With DFT-r2SCAN, we obtain for MgAu₂SiS₄ in I4̄2m a volume of the conventional unit cell of 343.2 Å³ and a number of formula units Z of 2. Calculations on cesium rubidium chloride (Cs₅RbCl₆) in P3̄m1 with MACE-MPA-0 (machine-learned potential) yield a unit-cell volume (12 atoms) of 511.5 Å³. Calculations on Zr₃RhSi₃Ge₂ in P6̄2m with DFT-r2SCAN yield a unit cell volume of 149.9 Å³, a number of atoms in the cell of 9 and a volume per atom of 16.66 Å³. With DFT-PBEsol, we obtain for platinum palladium silicide (Pt₃PdSi₄) in Pm a cell volume (8 atoms) of 118.4 Å³ and a volume per atom of 14.80 Å³. Calculations on SnZn₂SeTe₂ in Cm with DFT-PBEsol yield a unit cell volume of 700.5 Å³, a number of atoms in the cell of 24 and a volume per atom of 29.19 Å³. Calculations on ScPt₂Zn₃ intermetallic in P6/mmm with DFT-r2SCAN yield a cell volume V of 96.66 Å³ and a number of formula units Z of 1. With DFT-r2SCAN, we obtain for vanadium iron boride (VFeB) in Cmcm a unit-cell volume (Z = 4) of 118.7 Å³. Calculations on BeGa₃AsTe₄ in P1 with DFT-r2SCAN yield a unit cell volume of 247.5 Å³ and a number of formula units Z of 1. With PET-OMat-S (machine-learned potential), we obtain for CrFeSb4 in P2/m a cell volume (Z = 1) of 129.2 Å³. Calculations on NbPt₂ intermetallic in I4/mmm with r2SCAN+SOC yield a unit cell volume (6 atoms) of 97.25 Å³. With DFT-r2SCAN, we obtain for gadolinium yttrium oxide (Gd₃Y₅O₁₂) in P1 a unit-cell volume of 609.2 Å³ and a number of formula units Z of 2. Calculations on UVO5 in Pbcm with r2SCAN+U yield a unit cell volume of 369.3 Å³ and a number of formula units Z of 4.